| compound | space group | case | theory | defect emission linewidth (FWHM) at T = 300 K [eV] | total Huang-Rhys (HR) factor of the defect centre |
|---|---|---|---|---|---|
| AsBe₂P₃Sn₂ | C2 | Bi-for-Sn substitution | the study of a defect (r2SCAN, along one configuration coordinate) | 0.23 | 4.1 |